We ran r2SCAN on Ti2NbAl5 (space group I4/mmm) and found that its orbital-resolved DOS at EF for Ti 3d (eV⁻¹ per Ti atom) is 1.14, its orbital-resolved DOS at EF for Nb 4d (eV⁻¹ per Nb atom) is 1.07 and its orbital-resolved DOS at EF for Al 3p (eV⁻¹ per Al atom) is 0.21. We ran r²SCAN+rVV10 with HSE06 band edges on P-4m2 AlGaAs2(100) [zincblende (110)] on I-42d CdSnP2(110) and found that its band offset VBM(film) − VBM(substrate) is 0.0629 eV and its band offset CBM(film) − CBM(substrate) is 0.614 eV. We ran r²SCAN+rVV10 on triclinic C7H9N2NaO6 (space group P-1, No. 2) and found that its C 2p orbital occupancy per atom is 2.6, its barycentre of the filled part of the C 2p band referenced to the valence band edge Ev is -5.46 eV, its O 2p orbital occupancy per atom is 4.7, its barycentre of the filled part of the O 2p band referenced to the valence band edge Ev is -4.05 eV, its N 2p orbital occupancy per atom is 3.0 and its barycentre of the filled part of the N 2p band referenced to the valence band edge Ev is -6.70 eV. When tetragonal Ga1 Ni9 Sc2 (space group P4/mmm, No. 123) (-2.4% biaxial strain parallel to (001)) is calculated with HSE06 (remark: doubtful: the cells may be in different spin or electronic states, so their differences needn't come from the stated change), the V/N is 11.9 Å³ per atom. We ran r2SCAN on orthorhombic Ga1 S3 Sc1 (space group Pnma, No. 62) (absolute temperature 300 K) and found that its lattice thermal conductivity κL in the a direction is 5.3 W/m-K, its b-axis lattice thermal conductivity is 17 W/m-K and its c-axis phonon thermal conductivity kph is 6.2 W/m-K. We ran r2SCAN on hexagonal Au1 Ge2 In3 Yb3 (space group P-62m, No. 189) (remark: metallic, and in good metals electrons carry most of the heat) and found that its bulk-to-shear modulus ratio is 1.67, its speed of sound (longitudinal) is 3.49 km/s, its transverse sound velocity is 2.01 km/s, its vm is 2.24 km/s, its Debye temp. is 235 K and its theoretical minimum κL is 0.52 W/m-K. When H in an interstitial position in hexagonal Au1 K5 P2 (space group P6_3/mmc, No. 194) (in the growth limit that most favours this defect) is calculated with r²SCAN+rVV10 with HSE06 band edges (remark: further charges may be stable), the E_form (EF at midgap) is 0.77 eV. We ran r²SCAN+U on monoclinic Br6 Na1 Np1 Tl2 (space group P2_1/c, No. 14) and found that its unsigned on-site spin magnetic moment (Np, w/ SOC) is 3.65 μB and its total spin moment M_spin with spin–orbit coupling (SOC) is 3.88 μB per formula unit. When Nd2Pt2O7 (space group Fd-3m) is calculated with r2SCAN, the frequency of the most intense IR-active phonon is 568 cm-1, the IR intensity of the most intense mode is 3644 km/mol, the total IR intensity is 6786 km/mol and the maximum polar LO phonon wavenumber is 636 cm-1. When monoclinic Au2 Ga3 Mg2 (space group C2/m, No. 12) is calculated with r2SCAN, the elastic modulus c11 is 131 GPa, the elastic modulus c12 is 56.0 GPa, the elastic modulus c13 is 64.1 GPa, the elastic modulus c22 is 144 GPa, the elastic modulus c23 is 74.0 GPa and the elastic modulus c33 is 94.8 GPa. We ran r²SCAN+U on CaMnGe2O6 (space group C2/c) and found that its first-neighbor distance r(Ge–O) is 1.71 Å, its first-neighbor distance r(Mn–O) is 2.12 Å and its first-neighbor distance r(Ca–O) is 2.34 Å. When monoclinic Nb3 Te4 V2 (space group P2/m, No. 10) (double counting: fixed, bands: r2scan, kelvin: 600) is calculated with r²SCAN+DMFT at 600 K with a fixed double counting, the spectral weight on magnetic ions normalised to the total at the poorer edge of the DMFT energy gap, assigned 0 if there is no gap or a broad band sets it is 0.00 %. We ran PBEsol on substitutional Zr on the Ca site in monoclinic Ca1 O4 W1 (space group C2/c, No. 15) (1/4 substitution) (remark: doubtful: it relaxed to a cell whose proportions differ from the given one's by over 8%) and found that its substitution energy E_sub is 1.98 eV. We ran HSE06 with spin–orbit coupling on electron transport in tetragonal ordered ZnSn0.5Ge0.5N2 (space group I-4, No. 82) and found that its (S²σ/τ)_max at room temperature is 1.6 ×10¹⁰ W/(m K² s), its (S²σ/τ)_max at T = 600 K is 4.5 ×10¹⁰ W/(m K² s) and its (S²σ/τ)_max at T = 900 K is 8.1 ×10¹⁰ W/(m K² s). We ran r²SCAN+rVV10 on Fm-3m ytterbium(111) grown on P6_3/mmc osmium(0001) and found that its W_sep is 3.61 J m⁻², its smallest cross-interface atomic separation is 2.71 Å and its work function of the film minus that of the substrate is -2.41 eV. We ran r2SCAN on MnIn2IO8 (space group Cmmm) and found that its Vzz at the Mn nucleus is -2.72 ×10²¹ V/m², its quadrupole asymmetry parameter for manganese is 0.16, its absolute value of the nuclear quadrupole coupling constant of manganese is 21.7 MHz, its position of the highest-frequency peak in the manganese NQR spectrum is 6.47 MHz, its Vzz at the In nucleus is 9.32 ×10²¹ V/m² and its quadrupole asymmetry parameter for indium is 0.31. We ran r2SCAN on α-Cu(IO3)2 and found that its E_form is -0.39 eV atom⁻¹. Measurements on Cu(IO3)2 (phase not stated) find a formation enthalpy of -389.5 kJ/mol, or -0.4485 eV/atom (298 K). When interstitial Hg in Hg3CdS4 (space group I-42m) (in the growth that favours it most) is calculated with r²SCAN+rVV10 with HSE06 band edges (remark: further charges may be stable), the E_form (EF at midgap) is 0.64 eV. We ran r²SCAN+rVV10 on triclinic C16H32CoN2O16P4 (space group P-1, No. 2) and found that its calculated minimum direct band gap is 1.99 eV. When cubic Cu1 Ir1 Nb1 Rh1 (space group F-43m, No. 216) is calculated with r2SCAN, the density of states at the Fermi level is 0.18 per eV per atom. When rhombohedral Ga12 Mg6 Nb1 (space group R-3, No. 148) is calculated with r2SCAN, the CIE L* is 90, the CIELAB a* (+ red, − green) is 1, the b* value is 1 and the C*ab is 1. We ran mBEEF on NaVCl3 (space group P63/mmc) (remark: not the ground state) and found that its net spin moment is 0.60 Bohr magnetons per atom. We ran r²SCAN+U and HSE06 on α-MnF4 and found that its maximum polar LO phonon wavenumber is 789 cm-1. When tetragonal Au4 Cu1 Sn3 Sr2 (space group P-4m2, No. 115) is calculated with r2SCAN, the width of the hyperbolic region is 0.00 eV and the average interband contribution to Im(ε) in the 800–2500 nm range is 25.